Y11Al2Ge8 (space group I4/mmm)
functional: r²SCAN
distance to the convex hull: 20 meV/atom
atomisation energy per atom: 4.90 eV atom⁻¹
D(E_F): 0.37 per eV per atom
unrenormalized Sommerfeld coefficient γ_0: 18.1 mJ/(mol K²)
ρ: 5.41 g cm⁻³

HfZr3C (space group Pm-3m)
functional: PET-OMAD-S (machine-learned potential)
lowest optical-branch frequency at the BZ center (negative for an imaginary mode): 124.5 1/cm
mean linear thermal expansivity at 300 K: 6.511 ppm/°C
overall Grueneisen parameter (T = 300 K): 1.247
heat capacity C_p at 300 K: 112.30 J/(mol K)
entropy at 298.15 K: 162.80 J/(mol K)

BaSrRhAs (space group Amm2)
functional: r2SCAN+rVV10
distance to the convex hull: 97 meV/atom
atomisation energy per atom: 4.11 eV atom⁻¹
D(E_F): 0.09 per eV per atom
unrenormalized Sommerfeld coefficient γ_0: 0.88 mJ/(mol K²)
ρ: 6.01 g cm⁻³

Bi13O20 (space group I23)
functional: r²SCAN
lattice vibrational entropy at 50 K: 155 J/(mol K)
lattice vibrational entropy at 100 K: 376 J/(mol K)
lattice vibrational entropy at 200 K: 733 J/(mol K)
lattice vibrational entropy at 298 K: 997 J/(mol K)
lattice vibrational entropy at 600 K: 1525 J/(mol K)
lattice vibrational entropy at 1000 K: 1934 J/(mol K)

Co10Ni5Pt (space group Immm)
functional: PBEsol+DMFT
coefficient of the T-linear term in the electronic heat capacity: 341.3 mJ/(mol K²)

Rh4SnGe3 (space group Pm)
functional: r²SCAN
distance to the convex hull: 46 meV/atom
atomisation energy per atom: 5.09 eV atom⁻¹
D(E_F): 0.48 per eV per atom
unrenormalized Sommerfeld coefficient γ_0: 9.12 mJ/(mol K²)
ρ: 9.66 g cm⁻³
formation energy E_f calculated with spin–orbit coupling (SOC): -0.506 eV atom⁻¹

Ba2LaCu2VO8 (space group P4/mmm)
functional: r²SCAN
distance to the convex hull: 86 meV/atom
atomisation energy per atom: 5.56 eV atom⁻¹
D(E_F): 0.08 per eV per atom
unrenormalized Sommerfeld coefficient γ_0: 2.8 mJ/(mol K²)
ρ: 6.61 g cm⁻³

Ce4N2SCl (space group P2/m)
functional: r²SCAN
distance to the convex hull: 20 meV/atom
atomisation energy per atom: 5.62 eV atom⁻¹
D(E_F): 0.81 per eV per atom
unrenormalized Sommerfeld coefficient γ_0: 15.36 mJ/(mol K²)
ρ: 6.69 g cm⁻³

C10H6Cl6CoN2 (space group P-4b2)
functional: r2SCAN+rVV10
lattice vibrational entropy at 50 K: 48 J/(mol K)
lattice vibrational entropy at 100 K: 130 J/(mol K)
lattice vibrational entropy at 200 K: 270 J/(mol K)
lattice vibrational entropy at 298 K: 382 J/(mol K)
lattice vibrational entropy at 600 K: 650 J/(mol K)
lattice vibrational entropy at 1000 K: 900 J/(mol K)

amorphous Mo47N33W20
functional: r²SCAN
remark: a learned potential made the glass
phonon entropy at 300 K: 3.03 k_B per atom
vibrational zero-point energy: 53.9 meV/atom

TiZnIn2 (space group P4/mmm), same cell size and shape as ScZnIn2
functional: PBEsol+DMFT
coefficient of the T-linear term in the electronic heat capacity: 4.560 mJ/(mol K²)

La5Ni2Si (space group I4/mcm)
functional: r²SCAN
distance to the convex hull: 38 meV/atom
atomisation energy per atom: 4.56 eV atom⁻¹
D(E_F): 0.73 per eV per atom
unrenormalized Sommerfeld coefficient γ_0: 13.68 mJ/(mol K²)
ρ: 6.60 g cm⁻³

Sc4RhPt3 (space group P4/mmm)
functional: r²SCAN
distance to the convex hull: 18 meV/atom
atomisation energy per atom: 6.06 eV atom⁻¹
D(E_F): 0.53 per eV per atom
unrenormalized Sommerfeld coefficient γ_0: 9.92 mJ/(mol K²)
ρ: 10.33 g cm⁻³
formation energy E_f calculated with spin–orbit coupling (SOC): -1.221 eV atom⁻¹

LaPdTe (space group P-6m2)
functional: r2SCAN+rVV10
distance to the convex hull: 119 meV/atom
atomisation energy per atom: 5.02 eV atom⁻¹
D(E_F): 0.85 per eV per atom
unrenormalized Sommerfeld coefficient γ_0: 6.00 mJ/(mol K²)
ρ: 8.20 g cm⁻³
formation energy E_f calculated with spin–orbit coupling (SOC): -1.283 eV atom⁻¹

TiVO3 (space group P21/m)
functional: PBEsol+DMFT
coefficient of the T-linear term in the electronic heat capacity: 12.275 mJ/(mol K²)

Sr3Ca12Al (space group P4/mmm)
functional: r²SCAN
distance to the convex hull: 50 meV/atom
atomisation energy per atom: 2.12 eV atom⁻¹
D(E_F): 0.92 per eV per atom
unrenormalized Sommerfeld coefficient γ_0: 34.7 mJ/(mol K²)
ρ: 1.89 g cm⁻³

Ca2Ni (space group C2/m)
functional: r2SCAN+rVV10
distance to the convex hull: 9 meV/atom
atomisation energy per atom: 3.17 eV atom⁻¹
D(E_F): 0.68 per eV per atom
unrenormalized Sommerfeld coefficient γ_0: 4.80 mJ/(mol K²)
ρ: 2.69 g cm⁻³

Ca3Au3Al8 (space group C2/m)
functional: r²SCAN
distance to the convex hull: 49 meV/atom
atomisation energy per atom: 3.75 eV atom⁻¹
D(E_F): 0.27 per eV per atom
unrenormalized Sommerfeld coefficient γ_0: 9.1 mJ/(mol K²)
ρ: 5.66 g cm⁻³
formation energy E_f calculated with spin–orbit coupling (SOC): -0.534 eV atom⁻¹

Y3AuO6 (space group P-1)
functional: r²SCAN
lattice vibrational entropy at 50 K: 14 J/(mol K)
lattice vibrational entropy at 100 K: 52 J/(mol K)
lattice vibrational entropy at 200 K: 136 J/(mol K)
lattice vibrational entropy at 298 K: 208 J/(mol K)
lattice vibrational entropy at 600 K: 362 J/(mol K)
lattice vibrational entropy at 1000 K: 484 J/(mol K)

Ni3Te2Se4 (space group C2/m)
functional: PBEsol+DMFT
coefficient of the T-linear term in the electronic heat capacity: 14.364 mJ/(mol K²)

ZnTi2N3 (space group R3m)
functional: r2SCAN, harmonic
upper bound over lower bound of the lowest forbidden phonon frequency range (DFT-r2SCAN, 1 if there is none): 1.09
phonon zero-point energy computed with the r2SCAN functional: 66.4 meV/atom
entropy of lattice vibrations at 298 K at the r2SCAN level: 114.0 J/(mol K)

NbPd (space group P4/mmm), (110) surface, 7.9 Å film
functional: PBEsol+DMFT
coefficient of the T-linear term in the electronic heat capacity: 6.620 mJ/(mol K²)

NpAm6O12 (space group R-3)
functional: r2SCAN+U
distance to the convex hull: 0.0 meV/atom
D(E_F): 0.47 per eV per atom
unrenormalized Sommerfeld coefficient γ_0: 21.1 mJ/(mol K²)
ρ: 10.94 g cm⁻³
Fermi-level DOS including spin-orbit effects: 0.60 per eV per atom

RuNbO4 (space group I41md)
functional: r²SCAN
lattice vibrational entropy at 50 K: 4.2 J/(mol K)
lattice vibrational entropy at 100 K: 20.4 J/(mol K)
lattice vibrational entropy at 200 K: 63.0 J/(mol K)
lattice vibrational entropy at 298 K: 102.6 J/(mol K)
lattice vibrational entropy at 600 K: 191.4 J/(mol K)
lattice vibrational entropy at 1000 K: 264.0 J/(mol K)